Compound & Space group & System & Theory & Remark & Result \\
\hline
Bi$_{6}$OsO$_{12}$ & R$\bar{3}$, rhombohedral & - & DFT (r2SCAN) & - & V/N 15.2 Å³/atom \\
CuAgSb & F-43m & 121Sb Mössbauer spectrum & DFT (r2SCAN) & - & Sb IS vs. InSb -0.38 mm/s; Mössbauer quadrupole coupling of antimony 0.00 mm/s \\
Fe$_{3}$Lu deposited on a-ZrO$_{2}$ & - & - & r2SCAN with HSE06 band edges & a learned potential made the glass; doubtful & p-type Schottky barrier 4.196 eV \\
diamond-cubic germanium & - & P on a lattice site paired with Sn on a lattice site & DFT (r2SCAN) & - & pair binding energy for (P$_{\mathrm{Ge}}$-Sn$_{\mathrm{Ge}}$)$^{•}$ from P$_{\mathrm{Ge}}^{•}$ + Sn$_{\mathrm{Ge}}^{×}$ (positive if bound) 0.16 eV \\
Ba$_{2}$Si (dibarium silicide) & Pnma, orthorhombic & - & HSE06 with spin–orbit coupling & - & undoped thermopower at 300 K with ∇T along c -122 μV/K; undoped thermopower at 600 K with ∇T along c -88 μV/K \\
interface of La$_{0.5}$Bi$_{0.5}$ScO$_{3}$ with BiInO$_{3}$, (001) orientation, at the in-plane lattice constant of La$_{0.5}$Bi$_{0.5}$ScO$_{3}$ & - & - & a dielectric-dependent hybrid with spin–orbit coupling & this method failed a lab check: barrier for electrons & CBO (BiInO$_{3}$ relative to La$_{0.5}$Bi$_{0.5}$ScO$_{3}$) -0.219 eV \\
SrAg$_{2}$GeTe$_{4}$ & I222, orthorhombic & - & r2SCAN+rVV10 & - & Drude plasma frequency 0.94 eV; RMS Fermi velocity 4.35 ×10⁵ m/s; ρλ 261 ×10⁻¹⁶ Ω m²; minimum unscreened plasma frequency 0.74 eV; maximum plasma frequency 1.10 eV; resistivity–mean free path product along the best axis 206 ×10⁻¹⁶ Ω m² \\
ZnInTe & Imm2, orthorhombic & - & r2SCAN+rVV10 & - & enthalpy of formation -0.24 eV/atom \\
PtGeS2Se & C2/m & - & rVV10 & - & V/N 23.4 Å³/atom \\
SrMgNi(PO$_{4}$)$_{2}$ & P$\bar{1}$, triclinic & - & hybrid DFT (HSE06) & - & maximum absolute local magnetic moment on Ni (atomic-sphere integration) 1.71 Bohr magnetons \\
YMnSi$_{2}$ & Cmcm, orthorhombic & - & DFT (r2SCAN) & - & magnetic moment per atom 0.00 μB per atom \\
Sc$_{2}$Ag$_{3}$Sn$_{3}$ & Pmmm, orthorhombic & - & DFT (r2SCAN) & - & N_3d(E$_{F}$) of Sc in states/(eV·Sc atom) 0.66; N_4d(E$_{F}$) of Ag in states/(eV·Ag atom) 0.047; N_5s(E$_{F}$) of Sn in states/(eV·Sn atom) 0.016; N_5p(E$_{F}$) of Sn in states/(eV·Sn atom) 0.22 \\
B2 IrAl & - & - & WC & - & density of electronic states g(E) within roughly 0.2 eV on either side of the Fermi level 0.320 states/eV per atom; Fermi velocity averaged over the Fermi surface 4.056 10⁵ m/s \\
MnAu$_{2}$Sn & Fm$\bar{3}$m, cubic & - & DFT (PBEsol) & - & theoretical electronic band gap 0.00 eV \\
C$_{26}$H$_{22}$O$_{10}$ & P$\bar{1}$, triclinic & - & r2SCAN+rVV10 & - & energy above the convex hull 191 meV atom⁻¹; cohesive energy (E$_{coh}$) 5.20 eV/atom; calculated density 1.48 g/cm³ \\
CaIr$_{2}$Ge$_{2}$ & I4/mmm, tetragonal & (0 0 1) slab, outermost layer a half layer of Ca, subsurface Ge & DFT (r2SCAN) & - & mean of the two principal surface stresses (tension positive) 0.8 N/m \\
Y$_{2}$Ir$_{3}$Al & R$\bar{3}$m, rhombohedral & - & DFT (r2SCAN) & - & magnetic moment per atom 0.00 μB per atom \\
Ca$_{2}$CeThP$_{4}$ & P2/m, monoclinic & - & r2SCAN+rVV10 & - & 44 component of the elastic stiffness tensor in Voigt notation 59.1 GPa; 55 component of the elastic stiffness tensor in Voigt notation 53.5 GPa; 66 component of the elastic stiffness tensor in Voigt notation 42.7 GPa; 15 component of the elastic stiffness tensor in Voigt notation -15.7 GPa; 25 component of the elastic stiffness tensor in Voigt notation 13.0 GPa; 35 component of the elastic stiffness tensor in Voigt notation -5.0 GPa \\
Ni$_{8}$Zn & I4/mmm, tetragonal & - & DFT (r2SCAN) & - & volume magnetization μ$_{0M}$ 0.57 T; electron spin polarisation at ε$_{F}$ -71 % \\
C$_{2}$H$_{8}$Cl$_{2}$N$_{4}$NiS$_{2}$ & Cc, monoclinic & - & r2SCAN+rVV10 shifted to the HSE06 gap & - & long-wavelength refractive index 1.78; ε$_{inf}$ 3.15; refractive index at 589 nm 1.81; long-wavelength birefringence 0.173; birefringence at 589 nm 0.193; Abbe's number 25 \\
Y$_{3}$Ru$_{2}$Ni & P4/mmm, tetragonal & biaxial ε$_{∥}$ = +2%, (110) plane & DFT (r2SCAN) & - & density of electronic states g(E) within roughly 0.2 eV on either side of the Fermi level 0.434 states/eV per atom; ΔE vs. the undeformed cell 7.913 meV atom⁻¹; direction-averaged in-plane stress σ$_{ip}$ (positive for tension) 3.114 GPa \\
rock salt barium selenide & Fm$\bar{3}$m, cubic & - & r2SCAN+rVV10 and r2SCAN & - & averaged LO-phonon energy E$_{LO}$ 22 meV \\
C$_{8}$H$_{14}$Br$_{2}$N$_{2}$O$_{2}$ & P2$_{1}$/c, monoclinic & - & r2SCAN+rVV10 shifted to the HSE06 gap & - & refractive index n$_{b}$ at 589 nm 1.61; refractive index at 37° from [001] at a wavelength of 589 nm 1.65; index of refraction at 589 nm along a principal axis tilted 19° from a 1.79 \\
ordered MgTe$_{0.8}$Se$_{0.2}$ & P3m1, trigonal & - & r2SCAN+rVV10 & - & mass-specific isochoric heat capacity at 298 K 0.328 kJ/(kg K) \\
MgSn$_{3}$N$_{4}$ & I4/mmm, tetragonal & - & MACE-MPA-0 (machine-learned potential) & - & bulk modulus K 129 GPa \\
Ba2Zn2Al & Immm & - & DFT (PBEsol) & without LO-TO splitting & maximum zone-center phonon frequency (no LO-TO splitting) 294 cm^-1 \\
C$_{2}$N$_{2}$H$_{5}$Cl & Cmc2$_{1}$, orthorhombic & two-dimensional structure, 1 monolayer & SevenNet-0+D3(BJ) (machine-learned potential) & doubtful: it relaxed to a cell whose proportions differ from the given one's by over 8% & cleavage energy 0.18 J m⁻² \\
CrVI4 & P-1 & - & r2SCAN+U+rVV10 & - & chromium electric field gradient (V$_{zz}$) -6.65 ×10²¹ V/m²; η$_{Q}$(Cr) 0.45; magnitude of C$_{Q}$(Cr) 24.1 MHz; highest pure quadrupole resonance frequency of chromium 12.5 MHz; vanadium electric field gradient (V$_{zz}$) 1.03 ×10²¹ V/m²; η$_{Q}$(V) 0.67 \\
SrCu$_{2}$AlSe$_{4}$ & I$\bar{4}$2m, tetragonal & - & DFT (r2SCAN) & - & optical dielectric constant (real part, 633 nm) 5.9; imaginary part of the relative permittivity at 633 nm 2.7 \\
Tb$_{2}$OsB$_{6}$ & Pbam, orthorhombic & - & DFT (r2SCAN) & - & shortest B–B bond length 1.72 Å; nearest-neighbour bond length d(Os–B) 2.35 Å; nearest-neighbour bond length d(Tb–B) 2.61 Å \\
CdAlAsSe & R3m, rhombohedral & Se-on-As antisite, under the most favorable growth conditions for the defect & r2SCAN+rVV10 with HSE06 band edges & - & E$_{f}$(q = +1, E$_{F}$ = E$_{VBM}$) -0.75 eV; E$_{f}$(q = 0, E$_{F}$ = E$_{VBM}$) 1.24 eV; E$_{f}$(q = -1, E$_{F}$ = E$_{VBM}$) 3.69 eV \\
BiScO$_{4}$ & Cmmm, orthorhombic & vacant O site, at (x, y, z) = (0.31, 0, 0), Wyckoff 4g & r2SCAN with HSE06 band edges & further charges may be stable & no. of unpaired e⁻ (charge +2) 0.00; no. of unpaired e⁻ (charge +1) 1; no. of unpaired e⁻ (charge 0) 0.00 \\